Computed values

According to r2SCAN meta-GGA, Mg₃Hg (P6₃/mmc, #194) has a unit cell volume of 173.0 Å³, a number of formula units Z of 2 and a volume per atom of 21.63 Å³.

At the HSE06 hybrid DFT level, MgLu₂IrO₆ (R3̄, #148) shows a unit cell volume (hexagonal axes, 30 atoms) of 354.3 Å³.

At the PET-MAD-S 1.6 (machine-learned potential) level, Hf₂TiN (Immm, #71) shows a volume of the unit cell (Z = 2) of 129.3 Å³ and a volume per atom of 16.17 Å³.

At the DFT (PBEsol) level, KBrF6 (R-3) shows a unit cell volume (hexagonal axes, Z = 3) of 371.5 Å³.

At the r2SCAN+rVV10 level, Si2BP (I-42d) shows a unit cell volume of 241.8 Å³ and a number of formula units Z of 4.

At the SevenNet-l3i5 (machine-learned potential) level, Al₃NiN (Pm3̄m, #221) shows a unit cell volume (Z = 1) of 59.33 Å³ and a volume per atom of 11.87 Å³.

According to DFT (PBEsol), rock-salt LaS (Fm-3m) has a volume of the unit cell of 195.9 Å³ and a number of formula units Z of 4.

According to SevenNet-0 (machine-learned potential), AuZn₂ (Fm3̄m, #225) has a conventional cell volume (Z = 4) of 228.7 Å³.

At the r2SCAN meta-GGA level, CaLaSi₂ (Pmmn, #59) shows a conventional cell volume (8 atoms) of 198.6 Å³.

At the r2SCAN+rVV10 level, K₃Be₄(P₃O₁₀)(PO₄)₂ (P2₁2₁2, #18) shows a unit cell volume (Z = 2) of 820.2 Å³.

According to HSE06 hybrid DFT, W₉TeO₃₀ (P2₁/m, #11) has a unit cell volume (80 atoms) of 1097 Å³.

According to DFT (PBE), Pt₂GeSi (P2₁/m, #11) has a unit-cell volume of 129.7 Å³, a number of formula units Z of 2 and a volume per atom of 16.21 Å³.